DFT results

We ran DFT (r2SCAN) on Ru2NiZrB2 in Cmmm and found that its shear elastic modulus is 128 GPa and its Young modulus is 330 GPa.

When SnNbTi in P6_3/mmc is calculated with DFT (r2SCAN), the shear elastic modulus is 37.5 GPa and the Young modulus is 103 GPa.

We ran DFT (r2SCAN) on Cr2USi2 in I4/mmm and found that its shear elastic modulus is 62 GPa.

When Ag2BaGe2 in I4/mmm is calculated with DFT (r2SCAN), the shear elastic modulus is 35 GPa and the Young modulus is 89 GPa.

We ran r²SCAN+rVV10 on SnSr2 in Fm-3m and found that its shear elastic modulus is 18 GPa and its Young modulus is 44 GPa.

We ran DFT (r2SCAN) on HfNF in Pbcm and found that its shear elastic modulus is 56 GPa and its Young modulus is 149 GPa.

When Be2TiC2 in P-3m1 is calculated with r²SCAN+rVV10, the shear elastic modulus is 233.6 GPa and the Young modulus is 526 GPa.

We ran DFT-PBE on Pt6YbTmB2 in P4mm and found that its shear elastic modulus is 49.5 GPa and its Young modulus is 136 GPa.

When ZnReSc in Cmcm is calculated with DFT (r2SCAN), the shear elastic modulus is 68 GPa and the Young modulus is 179 GPa.

When CaBe2Ge2-type Ir2LaSi2 is calculated with DFT-PBE, the shear elastic modulus is 63.5 GPa and the Young modulus is 169 GPa.

When YSe2 in P4/nmm is calculated with DFT-PBE, the shear elastic modulus is 35 GPa and the Young modulus is 91 GPa.

We ran DFT (r2SCAN) on Eu3Li4Sb4 in Immm and found that its shear elastic modulus is 30.9 GPa and its Young modulus is 73 GPa.

When Be3Rh in P6_3/mmc (spin-paired calculation) is calculated with DFT (r2SCAN), the shear elastic modulus is 45 GPa and the Young modulus is 123 GPa.

We ran DFT-PBE on BeB4 in Cmc2_1 and found that its shear elastic modulus is 193 GPa and its Young modulus is 449 GPa.

We ran r²SCAN+U on GaCoLa2O6 in R-3 and found that its shear elastic modulus is 73 GPa and its Young modulus is 196 GPa.

When Co3Fe in Pm-3m is calculated with DFT (r2SCAN), the shear elastic modulus is 68 GPa and the Young modulus is 182 GPa.

We ran DFT (r2SCAN) on RhTbSb in P6_3mc and found that its shear elastic modulus is 42.6 GPa and its Young modulus is 113 GPa.

We ran DFT-PBE on RuIr2Zn in Cmcm and found that its shear elastic modulus is 64 GPa and its Young modulus is 177 GPa.

When AuNi4Hf in F-43m is calculated with DFT (r2SCAN), the shear elastic modulus is 98 GPa and the Young modulus is 255 GPa.

When Y2CF2 in P-3m1 is calculated with r²SCAN+rVV10, the shear elastic modulus is 77 GPa and the Young modulus is 194 GPa.

When Co2Ni5Na2O14 in P-3 is calculated with r²SCAN+rVV10, the shear elastic modulus is 36 GPa and the Young modulus is 96 GPa.

We ran DFT (r2SCAN) on AgNiCl3 in R3c and found that its shear elastic modulus is 22 GPa and its Young modulus is 58 GPa.

When kagome Fe3Sn2 in R-3m is calculated with DFT (r2SCAN), the shear elastic modulus is 44 GPa.

When Mn2BaP2 in I4/mmm is calculated with r²SCAN+rVV10, the shear elastic modulus is 39 GPa and the Young modulus is 95 GPa.